DFT results

Task: estimate the PBEsol result for LaReH9 (P-6m2).
Answer: unit cell volume 87.12 Å³ and number of atoms in the cell 11

Task: estimate the PBE+D3(BJ) result for Zn6P3Br2Cl (#157).
Answer: unit cell volume 276.3 Å³, number of formula units Z 1 and volume per atom 23.03 Å³